compound, space group, case, method, result
F2Mg2O3Se, Pnma, "N replacing O, Wyckoff 4c, x = 0.16, y = 0.25, z = 0.1, in the chemical potential limit that most favors the defect", r2SCAN with HSE06 band edges, charge-state +1 formation energy (EF at the VB maximum) 3.40 eV; charge-state 0 formation energy (EF at the VB maximum) 3.85 eV; charge-state -1 formation energy (EF at the VB maximum) 6.84 eV
Cr on BeTe(001), -, -, r²SCAN, interface energy 2.10 J m-2